Simulation summary

1. MnFe2Ni3 (P2/m): MEAM (force field) cell volume V 69.40 Å³, number of formula units Z 1
2. TiSn2 (Fddd): HSEsol cell volume V (48 atoms) 1033 Å³
3. ClI2Sc (C2/m, No. 12): r2SCAN+rVV10 unit cell volume 567.8 Å³, number of formula units Z 4, volume per atom 35.49 Å³
4. HgPbO3 (R-3): MACE-MPA-0 (machine-learned potential) volume of the conventional unit cell (hexagonal axes) 450.1 Å³, number of formula units Z 6
5. Al4Co5Sn (P4/mmm, No. 123): DFT (r2SCAN) unit cell volume 119.8 Å³, number of atoms in the cell 10
6. BaCdSb2Yb (Cmc2_1, No. 36): r2SCAN+rVV10 volume of the unit cell 644.2 Å³, number of atoms in the cell 20
7. CaSe3Zn2 (P3m1, No. 156): optB86b-vdW unit cell volume 158.8 Å³, number of atoms in the cell 6
8. Na6S2Se (I4/mmm, No. 139): DFT (LDA) unit-cell volume 411.9 Å³, number of formula units Z 2, volume per atom 22.88 Å³